DFT results

Formula & Symmetry & Method & Hull distance [meV/atom] & Atomization energy per atom [eV/atom] & N(EF) [per eV per atom] & Unenhanced Sommerfeld coefficient γ [mJ/(mol K²)] & ρ [g cm⁻³] \\
\hline
NiAl2 & I4/mmm & r²SCAN & 59 & 4.42 & 0.37 & 2.64 & 4.19 \\